Simulation summary

- triclinic Nb2S9 (P-1, triclinic): r2SCAN+rVV10 compression modulus 22 GPa
- oP10-CrB4(100)/hexagonal AlN(10-10) contact: r2SCAN+rVV10 with HSE06 band edges (remark: this method failed a lab check: a barrier's change between two metals on one substrate) Schottky barrier height for electrons 2.90 eV, Schottky barrier height for holes 2.74 eV